DFT results

formula; symmetry; case; functional; remark; result
Mo2NaNpO8; I-4, No. 82; -; r2SCAN+U; -; "theoretical minimum direct band gap 1.06 eV; theoretical fundamental gap including spin–orbit effects 0.78 eV"
Co2NiSe4; Fd-3m, No. 227; -; r²SCAN; -; "L* value 77; a* coordinate in CIELAB color space 1; colour coordinate b* 4; colour coordinate C* (CIELAB) 4"
Ca4O19Ta6; I23, No. 197; -; r²SCAN; -; "shear modulus G 33 GPa; Young's modulus 90 GPa"
AlCo2La; P63/mmc, No. 194; -; r²SCAN; -; atomic volume 19.8 Å3/atom
CdCu2Se2SiTe2; Fmm2, No. 42; F incorporated on the Se sublattice, in the growth that favours it most; r2SCAN+rVV10 with HSE06 band edges; -; "formation energy at the VBM for charge state +1 1.16 eV; formation energy at the VBM for charge state 0 2.33 eV; formation energy at the VBM for charge state -1 3.52 eV"
SeSn3Te3Zn; Amm2, No. 38; -; TASK; doubtful; electron band mass 0.20 m_0
Ni6SbSn2; I4mm, No. 107; -; r2SCAN+rVV10, with independent particles; -; "imaginary refractive index k of the film at 365 nm 2.18; optical constant n of the film at a wavelength of 365 nm 2.28"
Ag2CdGeS4; Pmn21; -; r²SCAN; -; "electron effective mass along the a axis 0.18 m_0; electron effective mass along [001] 0.18 m_0; electron effective mass along b 0.19 m_0"